Crystal; Symmetry; Functional; Valence-band separation E_v1 − E_v2 [eV]
trigonal NaTl₃Be₂F₈; #164; DFT (r2SCAN); 0.00
monoclinic Cs₄CuAuP₂; #12; r2SCAN+rVV10; 0.78
orthorhombic BaCaZnS₃; #63; DFT (r2SCAN); 0.00
C9H6Cl4N4O2; P-1; r2SCAN+rVV10; 0.02
monoclinic La₃ONSe₂; #12; DFT (r2SCAN); 0.12
monoclinic Ca₄AsTe₂Br; #10; r2SCAN+rVV10; 0.00
trigonal WMo₃Te₆Se₂; #156; r2SCAN+rVV10; 0.10
tetragonal K₄Ru₂OBr₁₀; #139; r2SCAN+rVV10; 0.00
half-Heusler TiCoAs; #216; DFT (r2SCAN); 0.00
orthorhombic FrGeH₃; #31; r2SCAN+rVV10; 0.85
IrTe6Br3; R-3c; r2SCAN+rVV10; 0.00
monoclinic K₂Ce(PO₄)₂; #14; DFT (r2SCAN); 0.00